Simulation summary

compound	symmetry	method	remark	result
rhombohedral Bi	R-3m	PET-OMAD-S (machine-learned potential)	-	conventional cell volume (hexagonal axes, 6 atoms) 206.5 Å³
Cd<sub>2</sub>ZnTe<sub>3</sub>	I-4m2	Stillinger-Weber (force field)	-	unit cell volume (Z = 2) 383.9 Å³
MgZn	Pmma	r²SCAN	-	unit cell volume 69.16 Å³; number of formula units Z 2
LiBiBr4	R-3m	rVV10	-	conventional cell volume (hexagonal axes, 18 atoms) 514.7 Å³
In<sub>2</sub>(CN<sub>2</sub>)<sub>3</sub>	P-31c	r²SCAN	-	cell volume 252.8 Å³; number of formula units Z 2
Zr2CuAs2	P63/mmc	HSE	-	unit-cell volume 178.1 Å³; number of formula units Z 2
Bi2Ni2O5	I4/mmm	r2SCAN+U+rVV10	-	volume of the conventional unit cell (Z = 2) 246.1 Å³
MgBi<sub>2</sub>O<sub>6</sub>	P-42<sub>1</sub>m	r²SCAN	-	cell volume V (Z = 2) 235.9 Å³; volume per atom 13.10 Å³
Sc<sub>3</sub>TiMnP<sub>5</sub>	P4/nmm	r2SCAN+rVV10	-	cell volume V 357.8 Å³; number of atoms in the cell 20; volume per atom 17.89 Å³
Al<sub>2</sub>Ti<sub>2</sub>O<sub>7</sub>	C2/m	HSE	-	conventional cell volume (22 atoms) 250.2 Å³
CaPu<sub>2</sub>F<sub>7</sub>	R-3m	r²SCAN	-	unit cell volume (hexagonal axes, 30 atoms) 482.7 Å³; volume per atom 16.09 Å³
HfTaNbVO<sub>8</sub>	Cmm2	GGA-PBE	-	unit cell volume (24 atoms) 287.0 Å³
Cs<sub>4</sub>Ca<sub>3</sub>I<sub>10</sub>	I4/mmm	r2SCAN+rVV10	-	cell volume V (34 atoms) 1603 Å³; volume per atom 47.16 Å³
Zr<sub>2</sub>Ga<sub>3</sub>Al<sub>3</sub>	P-4m2	GGA-PBE	-	unit cell volume 139.0 Å³; number of atoms in the cell 8; volume per atom 17.38 Å³
Cs<sub>40</sub>Na<sub>10</sub>CrAg<sub>9</sub>Bi<sub>20</sub>	P-1	r²SCAN	-	unit cell volume 3771 Å³; number of atoms in the cell 80
In(SeO<sub>3</sub>)F	P2<sub>1</sub>/m	r²SCAN	-	volume of the conventional unit cell 180.5 Å³; number of formula units Z 2; volume per atom 15.04 Å³
ecandrewsite (ZnTiO<sub>3</sub>)	-	r2SCANh	-	unit cell volume (hexagonal axes, Z = 6) 306.9 Å³
Cs<sub>3</sub>Pd<sub>6</sub>Te<sub>2</sub>Se<sub>6</sub>	Amm2	r²SCAN	-	unit cell volume 1101 Å³; number of atoms in the cell 34
Ca<sub>3</sub>Al<sub>3</sub>Sn<sub>2</sub>VO<sub>14</sub>	P321	r²SCAN	-	volume of the conventional unit cell (Z = 1) 286.5 Å³
Hf<sub>2</sub>Zr<sub>3</sub>VN<sub>6</sub>	C2	MACE-MPA-0 (machine-learned potential)	-	volume of the conventional unit cell 278.1 Å³; number of formula units Z 2
Nb<sub>5</sub>Sn	Cmmm	r²SCAN	-	cell volume V (Z = 2) 222.2 Å³
V<sub>10</sub>Mn	C2/m	r²SCAN	-	cell volume V (Z = 2) 284.4 Å³; volume per atom 12.93 Å³
Ga<sub>8</sub>As<sub>7</sub>P	F-43m	r²SCAN	-	unit cell volume (64 atoms) 1435 Å³
CsInSn<sub>2</sub>Te<sub>6</sub>	P-31m	r2SCAN+rVV10	-	unit cell volume 420.4 Å³; number of formula units Z 1
zincblende GaN	F-43m	PBE+D3	-	volume of the conventional unit cell (8 atoms) 95.85 Å³
Hf2ZrGeO8	Amm2	SevenNet-l3i5 (machine-learned potential)	-	conventional cell volume (24 atoms) 272.4 Å³
CaYSeS	R3m	r²SCAN	-	volume of the unit cell (hexagonal axes) 279.7 Å³; number of atoms in the cell 12; volume per atom 23.31 Å³
chalcopyrite ZnSiAs<sub>2</sub>	I-42d	HSE	-	cell volume V (16 atoms) 346.6 Å³
CaRh<sub>3</sub>SiGe	P-6m2	AM05	-	cell volume V 98.52 Å³; number of atoms in the cell 6
ScCuCo<sub>2</sub>C	P4/mmm	r²SCAN	doubtful: the cells may be in different spin or electronic states, so their differences needn't come from the stated change	unit cell volume 56.72 Å³; number of formula units Z 1; volume per atom 11.34 Å³
Cd<sub>2</sub>Ga<sub>2</sub>Sn<sub>3</sub>	P-1	r²SCAN	-	unit cell volume 170.3 Å³; number of formula units Z 1
LiMgRuGa	F-43m	GGA-PBE	-	unit cell volume (Z = 4) 235.5 Å³